Y4C2TeS (space group P-6m2) | r2SCAN | absorption of a small sphere in water (400 to 700 nm) 13 μm²/μm³ | absorption of a small sphere in water (700 to 1350 nm) 4.3 μm²/μm³
Sn5Pt2 (space group R-3m) | r2SCAN | mean Bader basin volume (Pt) 24.6 Å³ | mean Bader basin volume (Sn) 23.4 Å³
MgIrCu2 (space group P4/mmm) | TM | volume 13.1 Å³/atom
Fe2Mn5Cr (space group I4/mmm) | r2SCAN | absorption of a small sphere in water (400 to 700 nm) 12 μm²/μm³ | absorption of a small sphere in water (700 to 1350 nm) 3.0 μm²/μm³
ScTlSe4 (space group P4/nbm) | HSE06 | calculated band gap 0.77 eV
film of cubic TiRe(100) on cubic CoO(100) | r²SCAN+rVV10 | shortest distance across 1.92 Å | interface dipole 0.17 eV
InPtLu (space group P-62m) | r2SCAN | field gradient Vzz (Lu) 8.83 ×10²¹ V/m² | field gradient's asymmetry (Lu) 0.28 | quadrupole coupling size (Lu) 745 MHz | highest NQR line (Lu) 158 MHz | field gradient Vzz (In) 5.10 ×10²¹ V/m² | field gradient's asymmetry (In) 0.57
MgIrO4 (space group Cmmm) | r2SCAN | density 7.18 g/cm³ | cohesive energy 4.83 eV/atom | states at Fermi level 0.26 per eV per atom
In3Rh4La2 (space group Cmce) | r2SCAN | mean Bader basin volume (La) 21.5 Å³ | mean Bader basin volume (Rh) 21.0 Å³ | mean Bader basin volume (In) 19.4 Å³
Cs2LiNiBr6 (space group P-3m1) | r²SCAN+U+rVV10 | volume 29.6 Å³/atom
Au4KCsP2 (space group I-4m2) | r²SCAN+rVV10 shifted to the HSE06 gap | refractive index at 589 nm (across c) 2.41 | refractive index at 589 nm (along c) 4.95
orthorhombic Zn2BaAs2, Pr_Ba, in the growth limit that most favours this defect | r²SCAN with HSE06 band edges (remark: further charges may be stable) | formation energy with Fermi level at valence band top (charge +1) 0.23 eV | formation energy with Fermi level at valence band top (charge 0) 1.00 eV